Simulation summary

Compound & Symmetry & System & Functional & Result \\
\hline
La2CrAl3 & P63/mmc & (10-10) surface, 14.8 Å film & DFT (PBEsol) & average DOS within approximately ±0.2 eV of the Fermi level 0.768 states/eV per atom; electron spin polarization in an energy window around EF -11.34 %; maximum atom-resolved spin moment 3.012 μB \\
Y3AgO6(01-1) surface & P-1, No. 2 & a half layer of AgO2 termination above Y & r2SCAN meta-GGA & occupied surface-state energy relative to the VBM 0.28 eV; onset of empty surface states below the bulk CB edge 0.19 eV; direction-averaged surface stress (tensile positive) 0.7 N/m \\
V2WRh9 & P4/mmm, No. 123 & - & r2SCAN meta-GGA & interband contribution to ε2 at 0.5 eV 25; interband contribution to ε2 at 0.75 eV 49; interband contribution to ε2 at 1 eV 78; interband contribution to ε2 at 1.25 eV 78; interband contribution to ε2 at 1.5 eV 65; interband contribution to ε2 at 2 eV 64 \\
C6H6N4O2 & P-1, No. 2 & external pressure of 2 GPa & TASK & calculated band gap 2.85 eV \\